Computed values

* spinel Co2FeS4, at T = 600 K: r2SCAN median mean free path of heat-carrying phonons 33 nm, median group velocity of heat-carrying phonons 3.1 km/s, median relaxation time of heat-carrying phonons 9.3 ps
* tetragonal Ti4RuPd (space group P4/mmm, tetragonal): r2SCAN mean atomic volume 16 Å^3/atom
* monoclinic Cs3KPu2Br9 (space group C2/m, monoclinic): r2SCAN+rVV10 electronic density of states N(E_F) with SO coupling 0.45 per eV per atom
* monoclinic CsK3NiO4 (space group Cm, monoclinic): r2SCAN mean atomic volume 19 Å^3/atom
* orthorhombic ScNbPt2Sn2 (space group Pmn21, orthorhombic), holes: HSE06+SOC maximum PF/τ at 300 K 6.8 ×10¹⁰ W/(m K² s), maximum PF/τ at 600 K 12 ×10¹⁰ W/(m K² s), maximum PF/τ at 900 K 18 ×10¹⁰ W/(m K² s)
* tetragonal Sc2MnRh9 (space group P4/mmm, tetragonal): r2SCAN product of resistivity and electron mean free path along the least favourable axis 12.8 ×10⁻¹⁶ Ω m²
* Al0.625Ga0.375As0.8125P0.1875/AlGaAs (Al fraction 0.375) interface on GaAs(110): HSE06+SOC E_c(Al0.375Ga0.625As) - E_c(Al0.625Ga0.375As0.8125P0.1875) 0.073 eV, E_v(Al0.625Ga0.375As0.8125P0.1875) - E_v(Al0.375Ga0.625As) -0.218 eV, calculated energy gap of Al0.625Ga0.375As0.8125P0.1875 1.955 eV, calculated energy gap of Al0.375Ga0.625As 1.811 eV
* orthorhombic BiSb2Se4 (space group Cmcm, orthorhombic): r2SCAN+rVV10 electron occupation of the 6s subshell per bismuth atom 2.0, Bi 6s-band center vs. E_F (occupied states) -11.34 eV, electron occupation of the 6p subshell per bismuth atom 2.5, electron occupation of the 5s subshell per antimony atom 1.9, Sb 5s-band center vs. E_F (occupied states) -9.14 eV, electron occupation of the 5p subshell per antimony atom 2.5